Compound  Symmetry  Functional  Absorptive part of the interband relative permittivity at 3 eV  Absorptive part of the interband relative permittivity at 5 eV
K4Ag3Br10  I4/mmm  r²SCAN+rVV10  0.12  1.2
Pt9Ga3B4  P-62c  DFT (r2SCAN)  14  11